Computed values

- Pd5AuSb (space group P4/mmm): r²SCAN cell volume V (Z = 1) 119.6 Å³
- zinc-blende ZnO: rigid-ion Morse (force field) cell volume V (8 atoms) 93.24 Å³, volume per atom 11.66 Å³
- Rh2AuZn3 (space group Cmmm): r²SCAN cell volume V 167.3 Å³, number of atoms in the cell 12
- aluminum chloride oxide (AlOCl) (space group Pca21): HSE06+D3 cell volume V (Z = 4) 218.8 Å³
- CoNi3Al4 (space group P4/mmm): GGA-PBEsol cell volume V 93.06 Å³, number of formula units Z 1
- AlGaP2 (space group P-4m2): GFN1-xTB (tight binding) cell volume V (4 atoms) 87.70 Å³
- FeCr2Te4 (space group C2/m): r²SCAN cell volume V 342.2 Å³, number of atoms in the cell 14
- Rb4CrSe4 (space group P42/nmc): r2SCAN+rVV10 cell volume V (Z = 2) 635.2 Å³, volume per atom 35.29 Å³
- Ag2ZnPbSe4 (space group I-4): LDA cell volume V 408.0 Å³, number of formula units Z 2
- Ba4PdAu (space group C2/c): r2SCAN+rVV10 cell volume V (Z = 4) 1104 Å³
- CoPtNi3Al3 (space group P4mm): GGA-PBEsol cell volume V 94.48 Å³, number of atoms in the cell 8
- Mn6AlGa2B6 (space group C2/m): GGA-PBEsol cell volume V (30 atoms) 270.1 Å³
- YGaAlN3 (space group Imm2): GGA-PBEsol cell volume V 130.4 Å³, number of formula units Z 2
- Li6PO5I (space group F-43m): GGA-PBEsol cell volume V 590.5 Å³, number of formula units Z 4, volume per atom 11.36 Å³
- Y3PdZn2 (space group P-3m1): SOGGA cell volume V 127.5 Å³, number of formula units Z 1
- Zr2Ta4Sn3C3 (space group C2/c): r²SCAN cell volume V (Z = 4) 783.4 Å³, volume per atom 16.32 Å³
- B11 TiAu: r²SCAN cell volume V (4 atoms) 67.44 Å³
- Cd2OSe (space group I-42d): HSE cell volume V 345.9 Å³, number of formula units Z 4, volume per atom 21.62 Å³
- Ti7Ta2Sn2C6As2 (space group R-3m): r²SCAN cell volume V (hexagonal axes, Z = 3) 764.4 Å³
- RhCu5 (space group Cmmm): PET-OMat-S (machine-learned potential) cell volume V 147.3 Å³, number of atoms in the cell 12
- GaSiO3 (space group P-31m): r²SCAN cell volume V 114.2 Å³, number of atoms in the cell 10
- YRh (space group P63/mmc): SevenNet-0 (machine-learned potential) cell volume V (Z = 2) 91.79 Å³
- Ti3Sn (space group Pm-3m): SG4 cell volume V (Z = 1) 69.75 Å³
- iron cyanamide (FeCN2) (space group P63/mmc): PET-OMat-S (machine-learned potential) (remark: not the ground state) cell volume V 85.07 Å³, number of formula units Z 2